Computed values

LaAlO3 (P21/m) by DFT-r2SCAN -> cell volume V 140.6 Å³, number of atoms in the cell 10
bismuth (P-3m1) by DFT-r2SCAN -> cell volume V 80.42 Å³, number of atoms in the cell 2, volume per atom 40.21 Å³